{"compound": "Ca1 Pb1 Zn1", "space_group": "P63mc", "method": "PBEsol", "unit cell volume [Å³]": 144.6, "number of formula units Z": 2, "volume per atom [Å³]": 24.10}
{"compound": "Ag2 In1 Se4 Sn1", "space_group": "Pmn21", "method": "r2SCAN+rVV10", "conventional cell volume (16 atoms) [Å³]": 449.6, "volume per atom [Å³]": 28.10}
{"compound": "CuAlSeTe", "space_group": "Cc", "method": "r2SCAN+SOC", "unit cell volume (Z = 4) [Å³]": 390.1, "volume per atom [Å³]": 24.38}
{"compound": "LiAu3", "space_group": "Pm-3m", "method": "PET-OMAD-S (machine-learned potential)", "cell volume [Å³]": 63.10, "number of formula units Z": 1}
{"compound": "As1 In4 P2 Sb1", "space_group": "R3m", "method": "PBE", "unit-cell volume (hexagonal axes) [Å³]": 710.5, "number of formula units Z": 3}
{"compound": "As2 Sc5", "space_group": "Cmcm", "method": "r2SCAN", "unit-cell volume [Å³]": 572.9, "number of formula units Z": 4}
{"compound": "Te4 Ti1 Zr1", "space_group": "Cmc21", "method": "PBE+D3(BJ)", "cell volume [Å³]": 627.3, "number of formula units Z": 4}
{"compound": "GeV3C3Sn", "space_group": "P3m1", "method": "rVV10", "conventional cell volume [Å³]": 121.6, "number of atoms in the cell": 8}
{"compound": "Ga1 Ir1 O4", "space_group": "Cmmm", "method": "PBEsol", "unit cell volume (Z = 2) [Å³]": 124.6, "volume per atom [Å³]": 10.38}
{"compound": "Mn1 Nb2 Ti3", "space_group": "R-3m", "method": "PBEsol", "unit-cell volume (hexagonal axes) [Å³]": 282.5, "number of formula units Z": 3, "volume per atom [Å³]": 15.69}
{"compound": "zinc dinitrate", "space_group": "Pa-3", "method": "r2SCAN", "unit cell volume (36 atoms) [Å³]": 419.8}
{"compound": "Be2 Ir1 La1 Ru1", "space_group": "I-4m2", "method": "r2SCAN", "volume of the conventional unit cell [Å³]": 166.7, "number of atoms in the cell": 10}
{"compound": "Fe1 Ga1 In2 Te6", "space_group": "P-6m2", "method": "MACE-MPA-0 (machine-learned potential)", "cell volume (10 atoms) [Å³]": 312.5}
{"compound": "Cs2 H2 S4 Th1", "space_group": "P-1", "method": "PBEsol", "volume of the conventional unit cell [Å³]": 248.2, "number of formula units Z": 1, "volume per atom [Å³]": 27.58}
{"compound": "Pt3 Ru5", "space_group": "C2/m", "method": "PBEsol", "cell volume [Å³]": 222.8, "number of formula units Z": 2, "volume per atom [Å³]": 13.93}
{"compound": "As9 Ge3 Ni4", "space_group": "Cm", "method": "r2SCAN", "cell volume [Å³]": 569.3, "number of atoms in the cell": 32}
{"compound": "L12 Cu3Al", "space_group": "Pm-3m", "method": "MS2", "volume of the conventional unit cell [Å³]": 48.03, "number of formula units Z": 1}
{"compound": "Al1 Mn1 V1", "space_group": "P4/nmm", "method": "r2SCAN", "unit cell volume (6 atoms) [Å³]": 83.52}
{"compound": "zinc-blende SnC", "space_group": "F-43m", "method": "optB88-vdW", "volume of the unit cell (Z = 4) [Å³]": 136.0, "volume per atom [Å³]": 17.00}
{"compound": "N4 Si2 Zr1", "space_group": "I-42d", "method": "RPBE", "volume of the unit cell (28 atoms) [Å³]": 305.8, "volume per atom [Å³]": 10.92}
{"compound": "Sc2Mg14N3", "space_group": "P-3m1", "method": "r2SCAN", "conventional cell volume [Å³]": 362.3, "number of atoms in the cell": 19}
{"compound": "Ga4 Se3 Te1", "space_group": "P3m1", "method": "LDA", "unit-cell volume [Å³]": 201.4, "number of atoms in the cell": 8}
{"compound": "Ge1 Sb3 Se6", "space_group": "R3", "method": "r2SCAN+rVV10", "unit cell volume (hexagonal axes, 30 atoms) [Å³]": 900.3, "volume per atom [Å³]": 30.01}
{"compound": "CuO", "space_group": "Cmc21", "method": "PET-OMat-S (machine-learned potential)", "unit-cell volume (8 atoms) [Å³]": 92.27}
{"compound": "manganese(IV) oxide", "space_group": "P42/m", "method": "r2SCAN+U", "cell volume V [Å³]": 250.0, "number of formula units Z": 6}
{"compound": "Al1 Ru2 Ta1", "space_group": "P4/mmm", "method": "PBEsol", "unit cell volume (4 atoms) [Å³]": 57.63}
{"compound": "karrooite (MgTi2O5)", "space_group": "Cmcm", "method": "r2SCAN+rVV10", "volume of the unit cell [Å³]": 360.6, "number of atoms in the cell": 32, "volume per atom [Å³]": 11.27}
{"compound": "C4 Hf4 N1 Ti1", "space_group": "C2/m", "method": "r2SCAN", "unit cell volume [Å³]": 238.0, "number of formula units Z": 2, "volume per atom [Å³]": 11.90}
{"compound": "Mo2 Si1 Sn1", "space_group": "R3m", "method": "r2SCAN", "conventional cell volume (hexagonal axes) [Å³]": 199.9, "number of formula units Z": 3}
{"compound": "Al1 Ga4 P6 Y1", "space_group": "P3m1", "method": "r2SCAN", "unit cell volume [Å³]": 262.8, "number of atoms in the cell": 12, "volume per atom [Å³]": 21.90}
{"compound": "Ag1 Br3 Cd1", "space_group": "R3c", "method": "HSE06", "unit cell volume (hexagonal axes) [Å³]": 845.7, "number of formula units Z": 6, "volume per atom [Å³]": 28.19}
{"compound": "Au1 Nb1 O7 Se2", "space_group": "Cmcm", "method": "r2SCAN+D3(BJ)", "unit cell volume (44 atoms) [Å³]": 611.1}